| compound | symmetry | system | method | remark | result |
|---|---|---|---|---|---|
| VIrGe | F-43m | 193Ir Mössbauer spectrum | r2SCAN | - | Ir IS vs. Ir metal 1.41 mm/s; Mössbauer quadrupole splitting of iridium 0.00 mm/s |
| CaZr(SO4)3 | R3c | - | r2SCAN | - | V_zz at the Ca nucleus 1.52 ×10²¹ V/m²; asymmetry parameter η of the Ca EFG tensor 0.00; absolute value of the nuclear quadrupole coupling constant of calcium 1.50 MHz; highest Ca NQR frequency 0.322 MHz; V_zz at the Zr nucleus -1.07 ×10²¹ V/m²; asymmetry parameter η of the Zr EFG tensor 0.00 |
| intermetallic Ca8AgIn2 | C2/m | - | r2SCAN | - | V_zz at the Ag nucleus -2.60 ×10²¹ V/m²; asymmetry parameter η of the Ag EFG tensor 0.65; V_zz at the In nucleus -8.21 ×10²¹ V/m²; asymmetry parameter η of the In EFG tensor 0.41; absolute value of the nuclear quadrupole coupling constant of indium 153 MHz; highest In NQR frequency 25.2 MHz |
| Ga4BP4Sb | R3m | under 6 GPa | LDA | - | average volume per atom 18.3 Å³ per atom |
| LiV3O3F7 | P1 | - | r2SCAN+U | - | maximum on-site magnetic moment 1.36 μB; magnetization 0.07 T; energy of the lowest non-ferromagnetic order relative to the ferromagnetic state -3 meV per magnetic atom |
| Ti8Au2C3N3 | P-3m1 | - | r2SCAN | - | average Bader volume of Ti 8.5 Å^3; average Bader volume of Au 23.3 Å^3; average Bader volume of C 12.5 Å^3; average Bader volume of N 11.5 Å^3 |
| Ga2At3 | I4_1/amd | - | PBEsol | doubtful: the k-mesh, or the interpolation on it, may be too coarse | D(E) averaged from about 0.2 eV below to about 0.2 eV above E_F 0.137 states/eV per atom |
| intermetallic Ta2PdGa3 | P6_3/mmc | - | r2SCAN | - | absolute value of the nuclear quadrupole coupling constant of palladium 77.0 MHz; highest Pd NQR frequency 23.1 MHz; V_zz at the Ga nucleus -4.84 ×10²¹ V/m²; asymmetry parameter η of the Ga EFG tensor 0.83; absolute value of the nuclear quadrupole coupling constant of gallium 20.0 MHz; highest Ga NQR frequency 11.1 MHz |